Computed values

Q: What does r2SCAN give for Sn2TbZn (space group P4/nmm, #129)?
A: The bare Drude plasma energy is 5.18 eV, the lowest unscreened intraband plasma energy over electric-field directions is 3.86 eV, the lowest plasmon frequency is 14.04 eV, the solar absorptivity of the opaque material is 39 %, the visible transmittance T_vis at a film thickness of 10 nm is 17 % and the width of the hyperbolic frequency range is 0.00 eV.

Task: estimate the r²SCAN+rVV10 result for Rb8CmO6 (space group P-1).
Answer: calculated band gap with SOC 0.54 eV

Q: What does r²SCAN + spin-orbit coupling give for Cu2MgSe3SiTe (space group Cm, #8) (remark: The undoped crystal's own electrons and holes change the coefficient by 10 μV/K or more up to 10¹⁸ per cm³ at 900 K, and the second set's often at heavier doping and lower temperature too. Those values hang on the gap, and on giving electrons and holes the same relaxation time. r2SCAN usually makes a gap too narrow. HSE06 gives these bands a gap of 1.70 eV)?
A: The electrical conductivity per relaxation time σ/τ of the undoped material in its most conductive direction at 600 K is 0.00013 ×10¹⁸ per Ω m s, the electrical conductivity per relaxation time σ/τ of the undoped material in its most conductive direction at 900 K is 0.0093 ×10¹⁸ per Ω m s, the undoped electrical conductivity over relaxation time along the second principal axis at 600 K is 0.00011 ×10¹⁸ per Ω m s, the undoped electrical conductivity over relaxation time along the second principal axis at 900 K is 0.0073 ×10¹⁸ per Ω m s, the undoped σ/τ along the least conducting axis at 600 K is 8.6e-05 ×10¹⁸ per Ω m s and the undoped σ/τ along the least conducting axis at 900 K is 0.0058 ×10¹⁸ per Ω m s.

Q: What does PET-OMat-S (machine-learned potential) give for ZrNbRu2 (space group P4/mmm)?
A: The heat of formation is -0.39 eV atom⁻¹.

Task: estimate the r2SCAN result for AcGe2Ru2 (space group Fddd, #70).
Answer: calculated VBM–CBM gap 0.00 eV

Task: estimate the r2SCAN result for the (2 0 1) facet of IrTeY4 (space group Pnma, #62).
Answer: vacuum work function 2.94 eV

Task: estimate the r²SCAN + spin-orbit coupling result for holes in O5Ta2 (space group Pbam, #55) (remark: The holes are so heavy that they may hop rather than move in bands, which the calculation assumes).
Answer: max. power factor/τ (T = 300 K) 9.2 ×10¹⁰ W/(m K² s), max. power factor/τ (T = 600 K) 16 ×10¹⁰ W/(m K² s) and max. power factor/τ (T = 900 K) 21 ×10¹⁰ W/(m K² s)

Task: estimate the PET-OMat-S (machine-learned potential) result for ScNb2Mg (space group P4/mmm).
Answer: bulk modulus B0 94 GPa